{"formula": "SrPd2Al(110) surface", "sg": "Pnma", "xc": "DFT-r2SCAN", "work function [eV]": 3.30}
{"formula": "Y2ScRh3", "case": "slab model of the (010) surface, film thickness ~14 Å, {110}-oriented with respect to the parent cubic axes, Ir in place of the outermost Rh", "xc": "DFT-PBEsol", "work function [eV]": 3.49}